DFT results

Q: What does HSEsol give for KBi2Br7 (space group P-1)?
A: The volume of the unit cell is 769.6 Å³ and the number of atoms in the cell is 20.

Q: What does DFT-r2SCAN give for MgAu6Sn (space group P4/mmm)?
A: The unit cell volume (8 atoms) is 145.6 Å³ and the volume per atom is 18.20 Å³.